First-principles data

Crystal, Space group, Theory, Formation energy [eV atom⁻¹]
FeCN3H6S2, #12, r2SCAN+rVV10, -0.37